First-principles data

amorphous Hf65Ta35 oxide by r2SCAN+rVV10 (remark: a learned potential made the glass) → gravimetric density 8.997 g cm⁻³, Young's modulus of elasticity 134.207 GPa, mean cationic coordination number ⟨CN⟩ 6.249, avg. bond length 2.069 angstrom, E$_{form}$ -3.466 eV/atom
HfNb$_4$C$_5$ (I4/m, no. 87) by r2SCAN → volumetric mass density 8.84 g cm⁻³, ΔE vs. competing phases 6 meV atom⁻¹, cohesive energy E$_c$ 7.75 eV/atom, density of states at the Fermi energy 0.32 per eV per atom
Pb$_3$Sc$_4$O$_{12}$ (P$\bar{1}$, no. 2) by r2SCAN → volumetric mass density 6.96 g cm⁻³, ΔE vs. competing phases 23 meV atom⁻¹
Ti$_2$Pd$_2$GeSi (R3m, no. 160) by r2SCAN → volumetric mass density 6.687 g cm⁻³, average nearest-neighbor distance 2.526 angstrom, unit cell dimension a 4.156 angstrom, length of lattice vector c 20.38 angstrom, average distance from the Pd site to its 8 nearest neighbors 2.546 angstrom
Na$_6$Ca$_4$(O$_2$)(SO$_4$)$_6$ (P3, no. 143) by r2SCAN → volumetric mass density 2.85 g cm⁻³, ΔE vs. competing phases 4 meV atom⁻¹, cohesive energy E$_c$ 4.69 eV/atom
Ru$_2$VIn (Fm$\bar{3}$m, no. 225) by r2SCAN+rVV10 → volumetric mass density 10.41 g cm⁻³, ΔE vs. competing phases 50 meV atom⁻¹, cohesive energy E$_c$ 5.48 eV/atom
MgBeS$_2$ (I$\bar{4}$2d, no. 122) by r2SCAN+rVV10 → volumetric mass density 2.24 g cm⁻³, ΔE vs. competing phases 76 meV atom⁻¹, cohesive energy E$_c$ 4.36 eV/atom
LiGa$_2$VN$_4$ (Pmn2$_1$, no. 31) by r2SCAN → volumetric mass density 4.69 g cm⁻³, cohesive energy E$_c$ 4.68 eV/atom
a-ZnO-SnO$_2$-In$_2$O$_3$ (molar ratio 44.7:37.6:17.6) by r2SCAN+rVV10 (remark: a learned potential made the glass) → gravimetric density 6.440 g cm⁻³, Young's modulus of elasticity 109.409 GPa, mean cationic coordination number ⟨CN⟩ 5.236, avg. bond length 2.077 angstrom, E$_{form}$ -1.713 eV/atom
a-Ge$_{49}$Te$_{28}$Se$_{23}$ (at.%) by r2SCAN+rVV10 (remark: a learned potential made the glass) → gravimetric density 5.184 g cm⁻³, Young's modulus of elasticity 28.988 GPa, mean coordination number ⟨r⟩ 3.000, avg. bond length 2.614 angstrom, E$_{form}$ -0.017 eV/atom
Hf$_4$Ag$_3$PdCu$_4$ (Amm2, no. 38) by r2SCAN → volumetric mass density 11.75 g cm⁻³, average nearest-neighbor distance 2.750 angstrom
Ta$_2$Mo$_3$W$_3$ (Pmmm, no. 47), 1/1 superlattice by r2SCAN → volumetric mass density 15.38 g cm⁻³, average nearest-neighbor distance 2.761 angstrom, unit cell dimension a 4.509 angstrom, cell parameter along the b axis 4.509 angstrom, length of lattice vector c 6.379 angstrom, mean bond length at the Mo site for 8-fold coordination 2.761 angstrom